DFT results

Calculations on a (100)-oriented BeZnS2 surface (Pna21, orthorhombic) (slab thickness = 12.4 Å) with r2SCAN meta-GGA yield a theoretical bandgap energy of 3.69 eV. With r²SCAN+U, we obtain for a random substitutional alloy of Y0.25Lu0.75NiO3 (P21/c, monoclinic) a mixing enthalpy ΔH_mix of 1.2 meV per atom, a regular-solution interaction parameter of 0.033 eV per shared site, a net spin magnetic moment per atom of 0.20 μ_B/atom, a ρ of 8.33 g cm⁻³ and an excess volume relative to Vegard's law of 0.0 %. Calculations on SrCo6O11 (P63/mmc) with r²SCAN+U yield a per-atom electron population of the occupied Co(3d) states of 7.0, a barycentre of the filled part of the Co 3d band referenced to the valence band edge Ev of -3.18 eV, a per-atom electron population of the occupied O(2p) states of 5.0 and a barycentre of the filled part of the O 2p band referenced to the valence band edge Ev of -3.68 eV. Calculations on dibarium germanate (Ba2GeO4) (Pna21, orthorhombic) with r2SCAN meta-GGA yield an energy above the convex hull of 0.0 meV per atom, an E_coh of 5.48 eV/atom and a ρ of 5.72 g cm⁻³. Experiment gives Ba2GeO4 (orthorhombic, Pnma) a density of 5.71 g/cm³. With r2SCAN meta-GGA, we obtain for VSiC2 (P3m1) (-1% uniaxial strain along [11-20]) a length of lattice vector a of 3.110 Å, a lattice constant c of 15.63 Å, a ρ of 3.946 g cm⁻³, a mean nearest-neighbor separation of 1.896 Å, a smallest first-neighbour distance of vanadium of 1.901 Å and a maximum first-shell V–neighbour separation r_max of 2.037 Å. With r2SCAN meta-GGA, we obtain for C14H8Cu2N6O (C2/c, monoclinic) a r2SCAN gap without SOC of 0.79 eV. With r2SCAN meta-GGA, we obtain for CrIr5 (Cmmm) a V/N of 13.9 Å³/atom. With r2SCAN meta-GGA, we obtain for Sc3MgPd4 (I4/mmm) an unscreened plasma energy of the conduction electrons of 5.73 eV, a lowest plasmon energy of 10.29 eV, a LSPR quality factor −ε′/ε″ (λ = 633 nm) of 1.1, an αs (opaque sample) of 33 %, a daylight transmittance of a 10 nm film of 54 % and a spectral width of the hyperbolic regime of 0.00 eV. Calculations on MoIr2 (P6/mmm) with HSE06 hybrid DFT yield an electronic density of states near the Fermi level (within about 0.2 eV) of 0.631 states/eV per atom and a mean carrier speed at the Fermi energy of 6.953 10⁵ m/s. With r2SCAN meta-GGA, we obtain for TiCuAl (P-62m, hexagonal) a reflectance at 450 nm of 50 %, a reflectance at 550 nm of 54 %, a reflectance at 633 nm of 56 % and a reflectance at 650 nm of 57 %. With r²SCAN+rVV10 with HSE06 band edges, we obtain for F-43m CdTe(110) on R-3c Al2O3(01-12) a valence band offset of CdTe with respect to Al2O3 of 3.09 eV and a conduction band offset of CdTe with respect to Al2O3 of -3.81 eV. With vdW-DF2, we obtain for TiNbSe2Te2 (C2/m) a heat of formation of -0.65 eV/atom. With r2SCAN meta-GGA, we obtain for CaLaMo2O6 (Pm, monoclinic) a ΘCW of -328 K. With r2SCAN meta-GGA, we obtain for Zn2MnPd2O8 (C2/m) an incompressibility of 152 GPa. With r2SCAN meta-GGA, we obtain for CrCoRh (Cmcm, orthorhombic) a Cr 3d PDOS at EF (states/eV/Cr atom) of 0.65, a Co 3d PDOS at EF (states/eV/Co atom) of 1.04 and a Rh 4d PDOS at EF (states/eV/Rh atom) of 0.52. With r2SCAN meta-GGA, we obtain for MgCuIn4 (I4/mcm) a spectral width of the hyperbolic regime of 0.00 eV and a mean ε2 over 800–2500 nm (interband only, no Drude term) of 74.